First-principles data

compound & symmetry & functional & unit cell volume (hexagonal axes, Z = 3) [Å³] & volume per atom [Å³] \\
\hline
Li4CaCdGe2 & R-3m & DFT (PBEsol) & 412.0 & 17.17 \\